Computed values

Co4GdB4 in P42/n was studied in a learned potential, quasi-harmonic to first order, on a structure that the potential relaxed and DFT didn't, where its mean linear thermal expansivity at room temperature calculated with a machine-learned force field (MLFF) equals 7.0 ×10⁻⁶ K⁻¹, its linear thermal expansivity α averaged over 300–1000 K with a machine-learned force field equals 8.5 ×10⁻⁶ K⁻¹, its Grüneisen γ (300 K, ML potential) equals 1.43, its thermal pressure coefficient αK_T at room temperature (MLIP) equals 4.40 MPa/K, its a-axis CTE at room temperature (MLIP) equals 7.7 ×10⁻⁶ K⁻¹ and its α_b (300 K, MLIP) equals 7.7 ×10⁻⁶ K⁻¹.

Within GGA-PBE, vanadium oxydifluoride (VOF2) in Fdd2 is found to have a calculated E_g^dir of 0.81 eV.

Within Boltzmann equation in r²SCAN, Al2YLuO6 in Pmc21 (temperature: 300, grain: 20) is found to have an average lattice thermal conductivity at room temperature from the Boltzmann transport equation with r2SCAN of 9.21 W m⁻¹ K⁻¹, a lattice thermal conductivity along the least conductive direction at room temperature (BTE, r2SCAN) of 8.74 W m⁻¹ K⁻¹, a ratio of κ_L in the most conductive direction to that in the least conductive at room temperature (Boltzmann transport, r²SCAN) of 1.09, a mean relative phonon linewidth at room temperature (BTE, r2SCAN) of 1.5 %, a proportion of κ_L due to wave-like phonon tunnelling at room temperature (Boltzmann equation, r2SCAN) of 6 % and a κ_L (r2SCAN, T = 300 K, grain size 20 nm) of 3.2 W m⁻¹ K⁻¹.

SiAs2S5 in P-421m was studied in r²SCAN+D4, where its average volume per atom equals 27 Å³ per atom.